Q: What does r2SCAN give for Ca and Sr on each other's sites in tetragonal Sr4CaMn2O6S2 in P-4m2 (charge: 0)?
A: The total energy change on exchanging the positions of two nearby atoms is 0.23 eV.

Q: What does r2SCAN give for Mn and P on each other's sites in gamma-MnP4 (charge: 0)?
A: The total energy change on exchanging the positions of two nearby atoms is 3.75 eV.